r2SCAN+U run on LiCuCo3O8 (C2/m, No. 12) finished: calculated band gap in the semiconducting spin channel = 0.81 eV